DFT results

- orthorhombic hafnium digermanide (HfGe2) in Cmcm: PBEsol + SOC critical temperature for superconductivity with Coulomb parameter μ* = 0.10 0.29 K, critical temperature for superconductivity with Coulomb parameter μ* = 0.16 0.00 K
- Pt5AgSi in P4/mmm: PBEsol + SOC critical temperature for superconductivity with Coulomb parameter μ* = 0.10 0.00 K, critical temperature for superconductivity with Coulomb parameter μ* = 0.16 0.00 K
- cubic TaCr2 in Fd-3m: PBEsol + SOC critical temperature for superconductivity with Coulomb parameter μ* = 0.10 11 K, critical temperature for superconductivity with Coulomb parameter μ* = 0.16 6.2 K
- hexagonal Sr2NiCuSb2 in P-6m2: r2SCAN critical temperature for superconductivity with Coulomb parameter μ* = 0.10 0.00 K, critical temperature for superconductivity with Coulomb parameter μ* = 0.16 0.00 K
- orthorhombic Sc2SiS in Cmcm: r2SCAN critical temperature for superconductivity with Coulomb parameter μ* = 0.10 0.15 K, critical temperature for superconductivity with Coulomb parameter μ* = 0.16 0.00 K
- tetragonal Pd5TlP in P4/mmm: PBEsol + SOC critical temperature for superconductivity with Coulomb parameter μ* = 0.10 0.00 K, critical temperature for superconductivity with Coulomb parameter μ* = 0.16 0.00 K
- orthorhombic Sr4RhZn3 in Pmm2: r2SCAN critical temperature for superconductivity with Coulomb parameter μ* = 0.10 0.16 K, critical temperature for superconductivity with Coulomb parameter μ* = 0.16 0.00 K
- tetragonal Pt5PbSi in P4/mmm: PBEsol + SOC critical temperature for superconductivity with Coulomb parameter μ* = 0.10 0.00 K, critical temperature for superconductivity with Coulomb parameter μ* = 0.16 0.00 K
- tetragonal LaRu2Al2B in P4/mmm: r2SCAN critical temperature for superconductivity with Coulomb parameter μ* = 0.10 0.00 K, critical temperature for superconductivity with Coulomb parameter μ* = 0.16 0.00 K
- rhombohedral ordered YSb0.2P0.8 in R-3m: r2SCAN critical temperature for superconductivity with Coulomb parameter μ* = 0.10 0.00 K, critical temperature for superconductivity with Coulomb parameter μ* = 0.16 0.00 K
- tetragonal tungsten digermanide (WGe2) in I4/mmm: r2SCAN critical temperature for superconductivity with Coulomb parameter μ* = 0.10 0.00 K, critical temperature for superconductivity with Coulomb parameter μ* = 0.16 0.00 K
- Y4ZrN5 in I4/m: r2SCAN critical temperature for superconductivity with Coulomb parameter μ* = 0.10 0.65 K, critical temperature for superconductivity with Coulomb parameter μ* = 0.16 0.00 K